DFT results

## B2 TmTl(111) surface, Tm termination above Tl
r²SCAN results
work function: 2.98 eV